Within DFT (r2SCAN), Co3Si5 [P-6m2] is found to have a volume of 12.8 Å³ per atom.

cubic CdS [F-43m] (+1.6% uniaxial strain along [111]) was studied in DFT (PBEsol) (remark: doubtful), where its static dielectric constant ε_0 equals 10.0. As measured, unstrained CdS (hexagonal, P63mc) has a static permittivity of 10 (at 1 MHz).

Sc5Cu2Ga5 [C2/m] was studied in DFT (r2SCAN), where its average interband dielectric loss factor ε″ over the 800–2500 nm band equals 30.

ordered Hf0.5Zr0.5C [P6_3/mmc] was studied in DFT (PBEsol), where its volume equals 12.5 Å³ per atom.

ordered MgSe0.75S0.25 [Pmn2_1] was studied in GW (G₀W₀@r2SCAN), where its calculated electronic band gap equals 4.85 eV.

CuPd6Ni [P4/mmm] was studied in DFT (r2SCAN), where its unscreened free-electron (Drude) plasma energy equals 5.97 eV, its minimum unscreened ħω_p over polarizations equals 5.76 eV, its lowest volume plasmon energy E_p equals 7.78 eV, its localized surface plasmon resonance quality factor −ε_1/ε_2 at 633 nm equals 0.86, its α_s (opaque sample) equals 26 % and its daylight transmittance of a 10 nm film equals 23 %.

Within strained cells' levels (r2SCAN, without spin-orbit coupling), AgCu7P16 [P1] (temperature: 600, bands: hse06, carriers: holes, doping: 19) is found to have a hole deformation potential of 2.7 eV.

Pt3Fe5 [I4/mmm] (on the lattice of Fe5Co3) was studied in SCAN+rVV10, where its net magnetic moment μ equals 1.97 Bohr magnetons per atom.

Within r2SCAN+U, the (100) face of MoMnSr2O6 [I4/m] (half a layer of O termination above half a layer of O and Sr2MnMoO2) is found to have a calculated surface gap of 0.76 eV.

Within r2SCAN with HSE06's shift, amorphous Al65La20Hf9Zr6 oxide (remark: a learned potential made the glass) is found to have a calculated Tauc-plot optical bandgap of 5.850 eV and a refractive index at 633 nm of 1.839.

A Tb_Cd center in CdSiAsP [Cc] was studied in r2SCAN with HSE06 band edges (remark: 4f levels left out), where its trap level E_t − E_v (+/0) equals 1.70 eV and its trap depth E_c − E_t (+/0) equals 0.12 eV.

Within r2SCAN with HSE06 band edges, a N_O center in weberite-type TaY3O7 [C222_1] (site 4b at 0 0.43 0.25) is found to have a no-phonon line energy for electron trapping by the defect in charge state 0 of 4.16 eV, a Franck–Condon shift for electron capture at charge 0 of 1.25 eV, an average phonon energy for electron capture in charge state 0 of 56 meV, a lower bound on the HR factor for electron capture at charge 0 of 22.2 and a peak photon energy emitted if electron capture by the 0 charge state is radiative of 2.91 eV.

Within hybrid DFT (HSE06), double perovskite SmNaCs2Cl6 (remark: 4f levels left out) is found to have a calculated smallest valence-to-conduction band separation at the same k-point of 6.40 eV.

HgMgSi2Sb4 [I-4] was studied in GLLB-SC, where its calculated E_g^dir equals 0.606 eV.

Within r2SCAN+rVV10, ZnIn2SeS3 [P1] is found to have an avg. Bader vol. (Zn) of 13.7 Å³, an avg. Bader vol. (In) of 19.1 Å³, an avg. Bader vol. (Se) of 31.9 Å³ and an avg. Bader vol. (S) of 29.1 Å³.

Within DFT (LDA), C12H8N2O4 [P-1] (at 4 GPa) (remark: doubtful) is found to have a harmonic mean of the directional hole effective masses of 4.338 mₑ.

Within r2SCAN+rVV10, C5H2AgN5 [Pna2_1] is found to have a V_zz(Ag) of -15.9 ×10²¹ V/m² and a η_Q(Ag) of 0.60.

CuIr2Ta [P4/mmm] (on the lattice of TaCo2Cu) was studied in DFT (LDA), where its electronic DOS in a window of about ±0.2 eV centered on the Fermi energy equals 0.137 states/eV per atom.

AgPS [Pnma] was studied in DFT (r2SCAN), where its bulk modulus equals 60 GPa.

a-Hf0.89Al0.11O1.945 was studied in r2SCAN+rVV10 (remark: a learned potential made the glass), where its Cahill-Pohl minimum thermal conductivity at 300 K equals 0.91 W/(m·K), its Cahill-Pohl minimum thermal conductivity at high temperature equals 1.0 W/(m·K), its longitudinal sound velocity equals 4.73 km/s and its transverse sound speed c_T equals 2.46 km/s.

Within r2SCAN+rVV10, MgBe3Te4 [Pmn21] is found to have a volume of 24.9 Å³ per atom.

Al5ZrY4 [P4/mmm] was studied in r2SCAN+rVV10, where its ΔH_f equals -0.44 eV atom⁻¹.

Within DFT (r2SCAN), In5AgTi6 [Cmmm] is found to have an In 5p electron count per atom (filled states) of 2.5 and an In 5p-band center vs. E_F (occupied states) of -3.23 eV.

Within PBEsol+DMFT, Ir3FeHf2 [Cmmm] (+0.75% uniaxial strain along [001]) is found to have a maximum PM-phase persistent d-shell moment of 1.801 μ_B and a maximum short-time (τ = 0) d-shell moment of 2.310 μ_B.